First-principles data

CsAsOF4 (P21/c)
functional: r²SCAN
mean on site force constant (Cs): 32 N/m
mean on site force constant (As): 737 N/m
mean on site force constant (O): 306 N/m
mean on site force constant (F): 164 N/m

Tl2GeSe3 (P-1)
functional: r2SCAN+rVV10
mean on site force constant (Tl): 24 N/m
mean on site force constant (Ge): 213 N/m
mean on site force constant (Se): 95 N/m

CuBi2KS4 (Cmc21)
functional: r²SCAN
mean on site force constant (K): 27 N/m
mean on site force constant (Bi): 92 N/m
mean on site force constant (Cu): 49 N/m
mean on site force constant (S): 80 N/m

half-Heusler CuMgSb
functional: r²SCAN
mean on site force constant (Mg): 65 N/m
mean on site force constant (Cu): 87 N/m
mean on site force constant (Sb): 122 N/m

SnFe2Ba3O9 (P-3m1)
functional: r2SCAN+U
mean on site force constant (Ba): 127 N/m
mean on site force constant (Fe): 211 N/m
mean on site force constant (Sn): 343 N/m
mean on site force constant (O): 119 N/m

Sr2Hf3S8 (C2/m)
functional: r2SCAN+rVV10
mean on site force constant (Sr): 84 N/m
mean on site force constant (Hf): 186 N/m
mean on site force constant (S): 125 N/m

vacancy-ordered double perovskite cesium zirconium chloride
functional: r2SCAN+rVV10
mean on site force constant (Cs): 27 N/m
mean on site force constant (Zr): 243 N/m
mean on site force constant (Cl): 71 N/m

CrCuSr2O3S (P4/nmm)
functional: r²SCAN
mean on site force constant (Sr): 120 N/m
mean on site force constant (Cu): 38 N/m
mean on site force constant (Cr): 345 N/m
mean on site force constant (O): 170 N/m
mean on site force constant (S): 104 N/m

LaCrO5H (P21/c)
functional: r²SCAN
mean on site force constant (La): 165 N/m
mean on site force constant (Cr): 1009 N/m
mean on site force constant (O): 279 N/m
mean on site force constant (H): 277 N/m

Ta2MnSe4 (C2/m)
functional: r²SCAN
mean on site force constant (Mn): 58 N/m
mean on site force constant (Ta): 231 N/m
mean on site force constant (Se): 148 N/m

SnSc2MgO6 (R3)
functional: r²SCAN
mean on site force constant (Mg): 151 N/m
mean on site force constant (Sc): 259 N/m
mean on site force constant (Sn): 428 N/m
mean on site force constant (O): 201 N/m

ReO2 (rhenium dioxide) (Pbcn)
functional: r²SCAN
mean on site force constant (Re): 620 N/m
mean on site force constant (O): 294 N/m

Sr2InMoO6 (P21/c)
functional: r2SCAN+U
mean on site force constant (Sr): 108 N/m
mean on site force constant (In): 279 N/m
mean on site force constant (Mo): 490 N/m
mean on site force constant (O): 175 N/m

Rb2TeSe4 (C2/m)
functional: r2SCAN+rVV10
mean on site force constant (Rb): 31 N/m
mean on site force constant (Te): 81 N/m
mean on site force constant (Se): 89 N/m

NaBa4CuO10C2 (I-42m)
functional: r²SCAN
mean on site force constant (Na): 88 N/m
mean on site force constant (Ba): 101 N/m
mean on site force constant (Cu): 420 N/m
mean on site force constant (C): 870 N/m
mean on site force constant (O): 281 N/m

AlCu (Pnma)
functional: r²SCAN
mean on site force constant (Cu): 108 N/m
mean on site force constant (Al): 115 N/m